Computed values

1. wurtzite gallium nitride (P63mc), O(N)-Sn(Ga) complex: DFT (r2SCAN) metastable transition level ε(+/2+) measured from the VBM 1.92 eV, metastable transition level ε(0/+) measured from the VBM 1.83 eV
2. zinc-blende ZnTe, V(Te)-V(Zn) complex: hybrid DFT (HSE06) metastable acceptor ionization energy (-/0) 2.13 eV, metastable transition level ε(-/0) measured down from the CBM 0.10 eV, metastable transition level ε(2-/-) measured from the VBM 1.04 eV, metastable transition level ε(2-/-) measured down from the CBM 1.19 eV